Computed values

## C₂H₄P₄ in Cc
r2SCAN+D3(BJ)-ATM results
electron effective mass: 1.53 m_0

## RuPt₂ in Immm
r2SCAN meta-GGA results
ε1 at 633 nm: -25
imaginary part of the dielectric constant at a wavelength of 633 nm: 35

## GeSi₂S₆ in C2/c
r2SCAN meta-GGA results
ωLO,max: 587 cm^-1

## YHfNi in P4/nmm
r2SCAN meta-GGA results
abs. cross section per particle volume (small sphere in water, 400–700 nm): 14 μm²/μm³
abs. cross section per particle volume (small sphere in water, 700–1350 nm): 5.4 μm²/μm³

## VFePt2 in P4/mmm
r2SCAN meta-GGA results
volume dependence of the magnetic moment, ∂ln m/∂ln V: 0.85
hydrostatic bulk modulus: 213 GPa

## Ca3P2 in C2/m
HSE06 hybrid DFT results
electronic dielectric constant: 6.12
refractive index n: 2.47
optical anisotropy Δn: 0.072
sub-bandgap reflectance: 0.180
electronic polarizability volume: 20.3 Å³ per formula unit

## Ag₅In₂Sn₂ in P1̄
r2SCAN meta-GGA results
ε1 at 633 nm: -25
imaginary part of the dielectric constant at a wavelength of 633 nm: 26

## La₃Os₂O₁₀ in C2/m
r2SCAN meta-GGA results
average Bader volume of La: 17.8 Å^3
average Bader volume of Os: 9.9 Å^3
average Bader volume of O: 12.5 Å^3

## Mg₃Al₂ in P4₁32, (110) face
r2SCAN meta-GGA results
work function: 3.70 eV

## Tl4TeBrF in P21/m
r2SCAN+rVV10 results
Vzz(Te): 4.53 ×10²¹ V/m²
EFG asymmetry parameter η at the Te site: 0.15
Vzz(Br): -2.91 ×10²¹ V/m²
EFG asymmetry parameter η at the Br site: 0.78
modulus of the bromine nuclear quadrupole coupling e²Qq/h: 21.7 MHz
frequency of the uppermost Br NQR line: 11.9 MHz

## BaHfSi₃O₉ in P6̄c2, Ba vacancy diffusion, ion charge: 2, path: the easiest
HSE06 on a learned potential's paths results
E_mig: 1.58 eV

## monolayer InSe on Ru(0001)
r2SCAN+rVV10 results
work per unit area to rigidly separate the interface: 1.21 J m-2
out-of-plane spacing between the 2D layer and the electrode: 2.33 Å
contact work function: 5.21 eV

## C8H2Cu2N12O in C2/c
r2SCAN+rVV10 results
Weiss temperature θW: 1.5 K

## Fe₇Al₈ in P4/mmm, double counting: fixed, bands: pbesol, kelvin: 600
PBEsol+DMFT at 600 K with a fixed double counting results
magnetic-ion share of the DMFT DOS at the gap edge where that share is smaller (0 if gapless or if a wide band sets the gap): 0.00 %

## Ga₃Cu₃SeS₅ in P31m
HSE06 hybrid DFT results
V/N: 17.6 Å3/atom

## CaLaPS in R3m
r2SCAN and r2SCAN+rVV10 results
ωLO,max: 324 cm^-1

## Sr₂CdBiAs in Cmc2₁
HSE06 hybrid DFT results
calculated energy gap: 0.76 eV

## Pt2CuIn in P4/mmm
r2SCAN + SOC results
remark: The undoped crystal's own electrons and holes change the coefficient by 10 μV/K or more up to 10²¹ per cm³ at 300 K, up to 10²¹ at 600 K and up to 10²¹ at 900 K, and the second set's often at heavier doping and lower temperature too. Those values hang on the overlap, and on giving electrons and holes the same relaxation time
undoped Seebeck coefficient at 300 K in the density-of-states scattering model: 1 μV/K
undoped Seebeck coefficient at 600 K in the density-of-states scattering model: 1 μV/K
undoped Seebeck coefficient at 900 K in the density-of-states scattering model: -2 μV/K

## La₃CuAl₃Sn₂ in P6̄2m
r2SCAN meta-GGA results
Vzz(Sn): -20.0 ×10²¹ V/m²
EFG asymmetry parameter η at the Sn site: 0.00

## Ti₂TaNi₉ in P4/mmm
r2SCAN meta-GGA results
modulus of the tantalum nuclear quadrupole coupling e²Qq/h: 234 MHz
frequency of the uppermost Ta NQR line: 50.2 MHz

## TaNb₅W₄Co₂ in I4mm
MGGAC results
electronic DOS in a window of about ±0.4 eV centered on the Fermi energy: 0.837 states/eV per atom

## EuCuCmTe₃ in Cmcm
r2SCAN+rVV10 results
depth of the other spin channel's band edge below the valence band maximum: 0.63 eV
energy separation between the spin-up and spin-down conduction band minima: 0.01 eV

## type-II clathrate germanium in Fd3̄m, substitutional Al, 96g position, fractional coordinates 0.07, 0.07, 0.37, growth environment where the defect forms most readily
r2SCAN with HSE06 band edges results
defect formation enthalpy with the Fermi energy at midgap: 0.69 eV

## Sc₅HfAg₄ in P4/mmm
r2SCAN meta-GGA results
intraband plasma frequency: 3.62 eV
Fermi velocity vF (rms): 3.60 ×10⁵ m/s
electrical resistivity times electron MFP: 14.6 ×10⁻¹⁶ Ω m²
ħω_p,min: 2.19 eV
ωp,max: 4.16 eV
resistivity–mean free path product along the best axis: 11.5 ×10⁻¹⁶ Ω m²

## La₃IrPt₂Ga₃ in P6̄2m
r2SCAN meta-GGA results
mean ε2 over 800–2500 nm (interband only, no Drude term): 38

## MgNiF5 in P21/c
r2SCAN+U results
V/N: 11.2 Å3/atom

## IrBiP in P2₁/c
r2SCAN meta-GGA results
V/N: 19.9 Å3/atom

## ordered Ge₁.₅Si₁.₅N₄ in C2
r2SCAN meta-GGA results
V/N: 10.4 Å3/atom

## ordered Sn₀.₅Ge₀.₅Te in R3̄m, mobile holes (h⁺)
HSE06 + SOC results
S (300 K, doping 1e+18 cm⁻³): 261 μV/K
S (300 K, doping 1e+19 cm⁻³): 149 μV/K
S (300 K, doping 1e+20 cm⁻³): 87 μV/K
S (300 K, doping 1e+21 cm⁻³): 37 μV/K

## MoFePt₂ in I4/mmm
r2SCAN meta-GGA results
spectral position of the reflectivity minimum: 580 nm
reflectivity at the bottom of the spectral dip: 58 %

## CuIn4AlSe8 in P-42m, at 600 K
r2SCAN+rVV10 results
lattice thermal conductivity along the a axis: 1.4 W/mK
b-axis lattice thermal conductivity: 1.4 W/mK
phonon thermal conductivity parallel to c: 1.2 W/mK

## Na₄AuHCl₂ in P2/m
DFT (PBEsol) results
bulk modulus: 22 GPa